trigonal Co₂RbGeO₆ (space group P312, #149) | r²SCAN+rVV10 | unit cell volume 137.2 Å³ | number of formula units Z 1
orthorhombic Ni₂Fe₃MnGe₂ (space group Fmmm, #69) | MACE-MPA-0 (machine-learned potential) | unit cell volume (32 atoms) 389.8 Å³ | volume per atom 12.18 Å³
inverse spinel Fe₃O₄ | PBEsol | unit cell volume (56 atoms) 566.7 Å³
rhombohedral Co₃PdGeSi₃ (space group R3, #146) | PBE | unit cell volume (hexagonal axes) 291.2 Å³ | number of formula units Z 3